crystal; symmetry; theory; result
HfTaZrN3; P3m1; DFT-PBE; conventional cell volume (Z = 1) 68.94 Å³
Rb2NaZnF6; Fm-3m; DFT (r2SCAN); "conventional cell volume 594.8 Å³; number of formula units Z 4"
Zr4NiCu; P4/mcc; DFT (r2SCAN); "volume of the conventional unit cell 224.0 Å³; number of atoms in the cell 12; volume per atom 18.67 Å³"
Hf9V4As; P63/mmc; DFT-PBE; unit cell volume (28 atoms) 546.6 Å³
Ag12In3Sn; P4/mmm; r²SCAN+rVV10; "unit-cell volume (16 atoms) 289.7 Å³; volume per atom 18.11 Å³"
wurtzite ZnS; -; DFT (r2SCAN); "unit cell volume 78.35 Å³; number of formula units Z 2"
Tl3Al2(PO4)3; Pnma; DFT (r2SCAN); unit-cell volume (80 atoms) 1138 Å³
Ca5ZnO6; C2/m; DFT (r2SCAN); "conventional cell volume 313.0 Å³; number of formula units Z 2"
Cd2Zn2S3Se; Amm2; Stillinger-Weber (force field); "volume of the unit cell 368.1 Å³; number of atoms in the cell 16; volume per atom 23.00 Å³"
Sr2HfTiO6; P4/mmm; DFT-PBEsol; "volume of the conventional unit cell 128.4 Å³; number of atoms in the cell 10"
Nb2As3; C2/m; PET-OMAD-S (machine-learned potential); "conventional cell volume 372.1 Å³; number of formula units Z 4"
HfTi3N4; Cmmm; PET-OMat-S (machine-learned potential); "cell volume V 163.0 Å³; number of formula units Z 2; volume per atom 10.19 Å³"
SrThP2; R-3m; r²SCAN+rVV10; unit cell volume (hexagonal axes, Z = 3) 329.6 Å³
SrW5Ge3; P4/mmm; DFT (r2SCAN); "volume of the unit cell (Z = 1) 159.0 Å³; volume per atom 17.67 Å³"
Ce2PdS4; Fdd2; DFT (r2SCAN); volume of the unit cell (56 atoms) 1227 Å³
HfAg; P4/nmm; DFT (r2SCAN); unit cell volume (Z = 2) 77.24 Å³